First-principles data

At the PBEsol level, NaInGeF₆ (P312) shows a lowest optical phonon at the zone centre (negative if imaginary) of 42.66 cm⁻¹, a mean electronic relative permittivity of 2.418, a long-wavelength refractive index (mean over directions) of 1.555 and a birefringence (extraordinary less ordinary index) of 0.026.
At the MACE-MPA-0+D3(BJ) (machine-learned potential) level, Hg₆ZnS₂Se₅ (R3m) shows a lowest optical phonon at the zone centre (negative if imaginary) of 11.74 cm⁻¹.
According to vdW-DF-cx, SrAg₂F₈ (I422) has a lowest optical phonon at the zone centre (negative if imaginary) of 41.85 cm⁻¹.
At the HSE06 level, Cr3N (P6322) (-1.5% biaxial strain in the (0001) plane) shows a lowest optical phonon at the zone centre (negative if imaginary) of -65.54 cm⁻¹.
At the PET-OMat-S (machine-learned potential) level, ZnSe (R3m) ((0001) in-plane biaxial strain of -1%) shows a lowest optical phonon at the zone centre (negative if imaginary) of 42.17 cm⁻¹.
At the PBEsol level, V₃Mo₂ (R3̄m) (-2.25% [0001] uniaxial strain) shows a lowest optical phonon at the zone centre (negative if imaginary) of 211.2 cm⁻¹.
At the r2SCAN level, Ti₂ZnAl₃ (R3̄m) shows a lowest optical phonon at the zone centre (negative if imaginary) of 107.7 cm⁻¹.
At the r2SCAN level, SrCa₂Ga₄ (Immm) shows a lowest optical phonon at the zone centre (negative if imaginary) of 70.53 cm⁻¹.
According to r2SCAN, Mg₂C₃ (C2/m) (+1.2% [001] uniaxial strain) has a lowest optical phonon at the zone centre (negative if imaginary) of 232.2 cm⁻¹.
At the PET-OMat-S (machine-learned potential) level, Ni₃Ge (P6₃/mmc) (+2.4% uniaxial deformation along [11̄00], cell otherwise fixed) shows a lowest optical phonon at the zone centre (negative if imaginary) of 14.78 cm⁻¹.
According to LDA, SnZnTe₂ (R3m) (at a pressure of 1 GPa) has a lowest optical phonon at the zone centre (negative if imaginary) of 35.37 cm⁻¹.
At the PET-OMat-S+D3(BJ) (machine-learned potential) level, Cu₂Ga₂Se₃S (C2) (at a pressure of 3 GPa) shows a lowest optical phonon at the zone centre (negative if imaginary) of 47.14 cm⁻¹.
At the PBEsol level, MoSi (P4/nmm) shows a lowest optical phonon at the zone centre (negative if imaginary) of 223.3 cm⁻¹, a resistivity from phonons at 300 K (in the basal plane) of 15.67 μΩ cm, a resistivity from phonons at 300 K (along c) of 21.16 μΩ cm, an electron-phonon coupling constant λ of 0.232 and an electrons' mean free path at 300 K of 11.04 nm.
According to r2SCAN, Ga₄BAs₅ (I4̄m2) (-1% [100] uniaxial strain) has a lowest optical phonon at the zone centre (negative if imaginary) of 64.53 cm⁻¹.
At the SG4 level, Mg₂ScCu₃ (P4/mmm) (in the Mg₂ScPd₃ lattice) shows a lowest optical phonon at the zone centre (negative if imaginary) of 89.72 cm⁻¹.
According to HSE06, Ca₂Co₄B₄ON (Cmmm) (+2.4% [100] uniaxial strain) has a lowest optical phonon at the zone centre (negative if imaginary) of 165.3 cm⁻¹.
According to PET-OMat-S (machine-learned potential), CoSnCl5F (P1) has a lowest optical phonon at the zone centre (negative if imaginary) of 76.13 cm⁻¹.
According to r2SCAN, KBiO₂ (C2/c) ((010) in-plane biaxial strain of +1%) has a lowest optical phonon at the zone centre (negative if imaginary) of 67.04 cm⁻¹, a mean electronic relative permittivity of 3.941 and a long-wavelength refractive index (mean over directions) of 1.985.
According to PBEsol, TiCr2 (Fd-3m) (-0.5% uniaxial strain along [111]) has a lowest optical phonon at the zone centre (negative if imaginary) of 235.5 cm⁻¹.
According to HSE06, TiRhCu (C2/c) (+3% biaxial strain in the (010) plane) has a lowest optical phonon at the zone centre (negative if imaginary) of 47.43 cm⁻¹.
At the r2SCAN level, CsRbAl₂S₄ (C2) (-3% uniaxial deformation along [010], cell otherwise fixed) shows a lowest optical phonon at the zone centre (negative if imaginary) of 38.25 cm⁻¹, a mean electronic relative permittivity of 3.311 and a long-wavelength refractive index (mean over directions) of 1.819.
At the PBEsol level, Ga₄AlN₂As₃ (R3m) shows a lowest optical phonon at the zone centre (negative if imaginary) of 45.52 cm⁻¹.
According to LDA, VO (P4/nmm) has a lowest optical phonon at the zone centre (negative if imaginary) of 143.1 cm⁻¹.
Experimentally, unstrained MgAl2O4 (Fd-3m) has an electronic permittivity of 2.95 (square of refractive index, labelled sodium D line). Experimentally, unstrained MgAl2O4 (spinel, Fd-3m) has a refractive index of 1.718 (at 589 nm, red gem spinel). According to r2SCAN, calcium titanate-type MgAl₂O₄ (+2.25% [100] uniaxial strain) has a lowest optical phonon at the zone centre (negative if imaginary) of 107.3 cm⁻¹, a mean electronic relative permittivity of 3.109 and a long-wavelength refractive index (mean over directions) of 1.763.
At the PET-OMAD-S (machine-learned potential) level, HgZnSe₂ (Pmc2₁) shows a lowest optical phonon at the zone centre (negative if imaginary) of 21.21 cm⁻¹.
At the PBEsol level, La₂LuSnN (P4/mmm) shows a lowest optical phonon at the zone centre (negative if imaginary) of 58.13 cm⁻¹.
At the PET-OMAD-S (machine-learned potential) level, Cu₂GaBS₄ (I4̄) shows a lowest optical phonon at the zone centre (negative if imaginary) of 84.78 cm⁻¹, a mean lattice thermal conductivity at 300 K of 6.819 W/(m K), a lattice thermal conductivity across the c axis at 300 K of 6.712 W/(m K), a lattice thermal conductivity along the c axis at 300 K of 7.033 W/(m K) and a mean lattice thermal conductivity at 300 K with a single isotope of each element of 6.885 W/(m K).
At the PBEsol level, CsPN₂ (Fd3̄m) shows a lowest optical phonon at the zone centre (negative if imaginary) of 141.4 cm⁻¹, a mean electronic relative permittivity of 5.404, a long-wavelength refractive index (mean over directions) of 2.325 and a birefringence (extraordinary less ordinary index) of 0.000.
At the HSE06 level, MoCd₄ (Im3̄m) shows a lowest optical phonon at the zone centre (negative if imaginary) of 25.26 cm⁻¹.
According to PET-MAD-S 1.6 (machine-learned potential), Mg₂Ge₃S₃Se₂ (R3̄m) has a lowest optical phonon at the zone centre (negative if imaginary) of -53.42 cm⁻¹.
According to PBEsol, Ga₅Al₃Sb₄As₄ (Amm2) (+3% uniaxial deformation along [100], cell otherwise fixed) has a lowest optical phonon at the zone centre (negative if imaginary) of 48.93 cm⁻¹.
According to r2SCAN+D4, Cs₂SeI₄ (I4/mmm) has a lowest optical phonon at the zone centre (negative if imaginary) of 13.22 cm⁻¹, a mean electronic relative permittivity of 3.692 and a long-wavelength refractive index (mean over directions) of 1.921.